| formula | symmetry | system | theory | remark | result | lab value |
|---|---|---|---|---|---|---|
| orthorhombic BaBi2O5 | Cmcm | - | DFT (r2SCAN) | - | density 7.46 g/cm³; energy above competing phases 79 meV/atom; cohesive energy 4.19 eV/atom; states at Fermi level 0.06 per eV per atom | - |
| palmierite-type strontium phosphate | - | - | DFT (r2SCAN) | - | density 4.52 g/cm³; energy above competing phases -48 meV/atom; cohesive energy 5.84 eV/atom | density = 4.53 g/cm³ (trigonal) |
| OsAl2 | I4/mmm | - | DFT (r2SCAN) | - | density 9.79 g/cm³; energy above competing phases -87 meV/atom; cohesive energy 5.73 eV/atom | - |
| Cu3AlO6 | Pmma | - | DFT (r2SCAN) | - | density 5.37 g/cm³; energy above competing phases 73 meV/atom; cohesive energy 4.46 eV/atom; states at Fermi level 0.31 per eV per atom | - |
| hcp Co | P63/mmc | no spin | DFT (r2SCAN) | - | density 9.84 g/cm³; cohesive energy 4.19 eV/atom; states at Fermi level 2.556 per eV per atom | Co (hcp, P63/mmc): cohesive energy = 4.39 eV per atom; Co (α, hcp, P63/mmc): density = 8.9 g/cm³ (293 K) |
| tetragonal AlTiTaN4 | I4/mmm | - | DFT (r2SCAN) | - | density 7.14 g/cm³; energy above competing phases 284 meV/atom; cohesive energy 6.29 eV/atom; states at Fermi level 0.25 per eV per atom | - |
| hexagonal TiNi7 | P-6m2 | - | DFT (r2SCAN) | - | density 8.68 g/cm³; energy above competing phases 87 meV/atom; cohesive energy 4.80 eV/atom; states at Fermi level 1.48 per eV per atom | - |
| non-crystalline As–Se (37 at.% As and 63 at.% Se) | - | - | r²SCAN+rVV10 | a learned potential made the glass | density 4.367 g/cm³; Young's modulus 14.121 GPa; mean coordination 2.370; mean bond length 2.423 Å; formation energy -0.027 eV/atom | - |
| tetragonal Pd5BiSb | P4/mmm | - | DFT (r2SCAN) | elastically unstable | density 11.3 g/cm³ | - |
| ZrFeSi | Pnma | - | DFT (r2SCAN) | - | density 6.29 g/cm³; energy above competing phases -37 meV/atom; cohesive energy 5.71 eV/atom; states at Fermi level 0.25 per eV per atom | - |
| GaTi3N4 | R3m | - | DFT (r2SCAN) | - | density 5.60 g/cm³; energy above competing phases 113 meV/atom; cohesive energy 6.01 eV/atom; states at Fermi level 0.24 per eV per atom | - |
| rhombohedral CHF3 | R3m | - | optB86b-vdW | - | density 1.79 g/cm³; energy above competing phases 135 meV/atom | - |
| Ag3PS4 | Pmn21 | - | DFT (r2SCAN) | - | density 4.66 g/cm³; energy above competing phases -21 meV/atom; cohesive energy 3.24 eV/atom | - |
| amorphous La93Ti7 oxide | - | - | r²SCAN+rVV10 | a learned potential made the glass | density 6.032 g/cm³; Young's modulus 72.794 GPa; mean coordination of the cations 6.200; mean bond length 2.414 Å; formation energy -3.641 eV/atom | - |
| orthorhombic IrAsS | Pca21 | - | DFT (r2SCAN) | - | density 10.13 g/cm³; energy above competing phases -166 meV/atom; cohesive energy 5.00 eV/atom | IrAsS (pyrite-type derivative): density = 10.23 g/cm³ (298 K, X-ray density) |
| amorphous Zr37La36Hf27 oxynitride with 30% N | - | - | r²SCAN+rVV10 | a learned potential made the glass | density 6.81 g/cm³ | - |
| tetragonal TiTaC2 | P4/mmm | - | DFT (r2SCAN) | - | density 9.85 g/cm³; energy above competing phases -1 meV/atom; cohesive energy 7.87 eV/atom; states at Fermi level 0.29 per eV per atom | - |
| monoclinic Pd5NiSi6 | C2/m | - | DFT (PBEsol) | - | density 7.834 g/cm³; mean distance to the nearest neighbour 2.535 Å; lattice constant a 12.66 Å; lattice constant b 4.243 Å; lattice constant c 7.312 Å; β of the conventional cell 125.0 ° | - |
| tetragonal NpPd5Al2 | I4/mmm | - | DFT (r2SCAN) | - | density 10.6 g/cm³ | - |
| hexagonal Zr6VBi2 | P-62m | - | DFT (r2SCAN) | - | density 8.21 g/cm³ | - |
| rhombohedral FeAl2(PO4)3 | R-3c | - | r²SCAN+U | - | density 3.30 g/cm³ | - |
| tetragonal Hf3SiO8 | I-42m | - | DFT (r2SCAN) | - | density 9.07 g/cm³; energy above competing phases 58 meV/atom; cohesive energy 7.44 eV/atom | - |
| amorphous W74P18Pt8 | - | - | DFT (r2SCAN) | a learned potential made the glass | density 16.763 g/cm³; mean coordination 11.957; mean bond length 2.801 Å; formation energy 0.142 eV/atom | - |
| rhombohedral BaSbO3 | R-3 | - | DFT (r2SCAN) | - | density 6.68 g/cm³ | - |